Simulation summary

C4H14CdCl4N2 (P21/c), (001) surface, ending in H (out of HCl) over Cl (out of HCl) and H, from the bulk band edges; HSE06; surface electron affinity 2.74 eV
Ba(OH)Br(100) (Pnma, no. 62), top layer Br, then O, from the bulk band edges; HSE06; surface electron affinity 2.01 eV
MgAlF5(010) (Immm, no. 71), top layer F, then MgAlF3, from the bulk band edges; HSE06; surface electron affinity 1.71 eV
ordered Ga0.25Al0.75As(210) (P-43m, no. 215), top layer Ga (out of GaAl), then a half layer of As, a half layer of Al and 2 As, from the bulk band edges; HSE06; surface electron affinity 3.42 eV
ordered Ba2As0.5P0.5(101) (P4/mmm, no. 123), 8.8 Å slab; PBEsol; surface electron affinity 1.79 eV
Ba3MgNb2O9(0001) (P-3m1, no. 164), top layer a half layer of Mg, then BaO3, from the bulk band edges; r2SCAN; surface electron affinity 0.81 eV
Sr2LaCu2GaO7 (Ima2), (310) surface, ending in Cu over Ga, from the bulk band edges; HSE06; surface electron affinity 2.53 eV
Ba2CrO5(100) (C2/m, no. 12), top layer O, then Cr, from the bulk band edges; HSE06; surface electron affinity 4.05 eV